First-principles data

compound  symmetry  case  method  ΔE_H* (MLFF energy and relaxation, not DFT-relaxed) [eV]  ΔE_S* (MLFF energy and relaxation, not DFT-relaxed) [eV]  E_ads(H) − E_ads(S) from an MLIP (MLIP-relaxed structure, no DFT relaxation) [eV]
monoclinic IrNi₃Ge₄  #11  (012) surface  learned potential, on a structure that it relaxed and DFT didn't  -0.33  -1.03  0.70